Within r²SCANh, BCN (space group Cmc21) is found to have a magnetic moment per formula unit of 0.00 μB.
Fe5Rh (space group C2/m) was studied in r²SCAN+rVV10, where its magnetic moment per formula unit equals 14.78 μB.
Within PBE, NaMg2As2H (space group P3m1) is found to have a magnetic moment per formula unit of 0.00 μB.
Within SCAN, pyrophanite (MnTiO3) (remark: in its own antiferromagnetic order) is found to have a magnetic moment per formula unit of 0.00 μB.
CsKMoOF5 (space group Imm2) was studied in r2SCAN (remark: another spin order may be lower), where its magnetic moment per formula unit equals 1.00 μB.
Within revPBE, GdAlO3 perovskite (remark: in its own antiferromagnetic order) is found to have a magnetic moment per formula unit of 0.00 μB.
CaBe2As2 (space group P-3m1) was studied in r²SCAN+rVV10, where its magnetic moment per formula unit equals 0.00 μB.
A15 V3Ga (space group Pm-3n) was studied in PBEsol, where its magnetic moment per formula unit equals 0.00 μB.
Within r2SCAN, Ti3N5 (space group P4/mmm) is found to have a magnetic moment per formula unit of 0.00 μB.
Within HSE06+D3, double perovskite Cs2NaFeCl6 (remark: in its own antiferromagnetic order) is found to have a magnetic moment per formula unit of 0.00 μB.
Dy2MgTiO6 (space group P21/c) was studied in r2SCAN (remark: 4f moments left out), where its magnetic moment per formula unit equals 0.00 μB.
Within HSE06, Ac2BeO4 (space group C2/m) is found to have a magnetic moment per formula unit of 0.00 μB.
Mn4NiSb5 (space group P-6m2) was studied in r2SCAN, where its magnetic moment per formula unit equals 15.02 μB.
Within PBE+U, LiCoRe2O8 (space group C2/c) (remark: another spin order may be lower) is found to have a magnetic moment per formula unit of 2.00 μB.
Within r2SCAN, Ba2Co12Si7 (space group P-6) is found to have a magnetic moment per formula unit of 7.83 μB.
Within HSE06, Ti6Zn4AlCd (space group C2/m) (remark: doubtful; another spin order may be lower) is found to have a magnetic moment per formula unit of 6.17 μB.